formula	space group	functional	result
tetragonal AgIr₃Sr₂Ge₄	P-4m2	DFT-r2SCAN	unit cell volume (10 atoms) 194.3 Å³; volume per atom 19.43 Å³
tetragonal Mo₃Nb₂Ta	P4/mmm	PET-MAD-S 1.6 (machine-learned potential)	cell volume 100.9 Å³; number of formula units Z 1
Ti3TaGe2	P-3m1	DFT-HSE06	cell volume V 94.17 Å³; number of atoms in the cell 6
scheelite-type ReNaO₄	-	DFT-r2SCAN	cell volume (24 atoms) 330.2 Å³; volume per atom 13.76 Å³
laitakarite (Bi₄Se₃)	-	vdW-DF	conventional cell volume (hexagonal axes, Z = 3) 718.2 Å³
trigonal Mg₂SrP₂O₈	P-3	optB88-vdW	unit-cell volume 187.4 Å³; number of atoms in the cell 13; volume per atom 14.42 Å³
In2Ga2Se3Te	P3m1	PBE+D3(BJ)	cell volume V (8 atoms) 223.4 Å³
cubic LaB₆	Pm-3m	DFT (LDA)	unit cell volume (Z = 1) 69.04 Å³
rhombohedral PtTe	R-3m	DFT-PBEsol	conventional cell volume (hexagonal axes, Z = 6) 269.8 Å³
orthorhombic PtSc₂B₆	Pbam	DFT-r2SCAN	cell volume (Z = 4) 351.7 Å³
Tl2MnF8	P-1	r2SCAN+U	unit cell volume 155.1 Å³; number of formula units Z 1
tetragonal SnInAu₄Sb₂	I4/mmm	DFT-PBEsol	unit-cell volume 360.2 Å³; number of formula units Z 2
triclinic MoTl₃H₅TeO₉	P1	r2SCAN+rVV10	cell volume 275.3 Å³; number of atoms in the cell 19
tetragonal Zn₂AuEuGe	I4mm	DFT-HSE06	cell volume V (10 atoms) 205.7 Å³
hexagonal Ba₃BPO₃	P6₃/mmc	PBEsol+D3(BJ)	volume of the unit cell (16 atoms) 334.9 Å³; volume per atom 20.93 Å³
orthorhombic Zr₅Sc	Cmmm	DFT-r2SCAN	cell volume 280.8 Å³; number of formula units Z 2; volume per atom 23.40 Å³
NiAs-type TiTe	-	SevenNet-0 (machine-learned potential)	unit cell volume (4 atoms) 86.13 Å³
triclinic NiZr₂Si	P-1	DFT-PBEsol	volume of the conventional unit cell 135.9 Å³; number of atoms in the cell 8
B2 CsI	-	revPBE	cell volume (2 atoms) 112.5 Å³
Sr2SiGeS6	Fm-3m	mBEEF	volume of the conventional unit cell (40 atoms) 854.4 Å³
marcasite-type RuN₂	-	DFT-PBEsol	volume of the unit cell (6 atoms) 52.73 Å³
cubic AgFe₄Hf	F-43m	DFT-r2SCAN	unit cell volume 338.2 Å³; number of atoms in the cell 24
Mg2CdZnSe4	Pmn21	DFT-r2SCAN	unit cell volume (16 atoms) 414.4 Å³
Li2BeSiS4	P-42c	DFT-HSE06	volume of the conventional unit cell (Z = 2) 279.7 Å³